Task: estimate the DFT-r2SCAN result for Y6C2AsSe3 [C2/m, #12].
Answer: carbon electric field gradient (Vzz) -0.42 ×10²¹ V/m², C quadrupolar asymmetry parameter ηQ 0.31, arsenic electric field gradient (Vzz) -1.43 ×10²¹ V/m², As quadrupolar asymmetry parameter ηQ 0.61, modulus of the arsenic nuclear quadrupole coupling e²Qq/h 10.7 MHz and max. NQR freq. (As) 5.68 MHz